First-principles data

O4 P1 Sc1 [P6₃mc, no. 186] / r2SCAN shifted to the HSE06 gap / optical absorption edge at 1 μm⁻¹ (direct transitions only): 6.72 eV / computed absorption onset energy minus bandgap: 0.00 eV / optical absorption edge at 10 μm⁻¹ (direct transitions only): 6.85 eV / α_dir(589 nm): 0.00 per μm / ideal solar cell efficiency for a 0.5 μm thick absorber with direct absorption only: 0.0 %
Ba2 Ca1 O14 Si4 V2 [P1, no. 1] / r2SCAN+U shifted to the HSE06 gap / optical absorption edge at 1 μm⁻¹ (direct transitions only): 3.45 eV / computed absorption onset energy minus bandgap: 0.10 eV / optical absorption edge at 10 μm⁻¹ (direct transitions only): 6.36 eV / α_dir(589 nm): 0.00 per μm / ideal solar cell efficiency for a 0.5 μm thick absorber with direct absorption only: 0.6 %
O4 Pb1 Sr2 [Pbam, no. 55] / r2SCAN shifted to the HSE06 gap / optical absorption edge at 1 μm⁻¹ (direct transitions only): 2.94 eV / computed absorption onset energy minus bandgap: 0.31 eV / optical absorption edge at 10 μm⁻¹ (direct transitions only): 3.50 eV / α_dir(589 nm): 0.00 per μm / ideal solar cell efficiency for a 0.5 μm thick absorber with direct absorption only: 4.8 %
Cd1 O6 Sb1 V1 [P3̄1c, no. 163] / r2SCAN shifted to the HSE06 gap / optical absorption edge at 1 μm⁻¹ (direct transitions only): 3.15 eV / computed absorption onset energy minus bandgap: 0.23 eV / optical absorption edge at 10 μm⁻¹ (direct transitions only): 3.37 eV / α_dir(589 nm): 0.00 per μm / ideal solar cell efficiency for a 0.5 μm thick absorber with direct absorption only: 2.9 %